zinc sulphide (space group P63mc) / r2SCAN meta-GGA / ratio of bulk to shear moduli (K/G) 2.20 / P-wave velocity VP 5.52 km/s / transverse speed of sound 2.94 km/s / average sound speed v_avg 3.29 km/s / Debye temperature 363 K / minimum phonon thermal conductivity 0.87 W/mK; vs experimental value: ZnS (phase not stated): Debye temperature = 336 K; ZnS (sphalerite, F-43m): longitudinal speed of sound = 5.38 km/s (isotropic polycrystal average), transverse speed of sound = 2.56 km/s
AlSr6Sb2 (space group P-62m) / r²SCAN+rVV10 (remark: metallic, and in good metals electrons carry most of the heat) / ratio of bulk to shear moduli (K/G) 1.91 / P-wave velocity VP 3.55 km/s / transverse speed of sound 1.97 km/s / average sound speed v_avg 2.20 km/s / Debye temperature 196 K / minimum phonon thermal conductivity 0.37 W/mK